Compound & Space group & Functional & First-step aluminum uptake by weight of starting material [%] \\
\hline
Tm$_6$Fe$_2$Cd & Immm, orthorhombic & DFT (r2SCAN) & 3.8 \\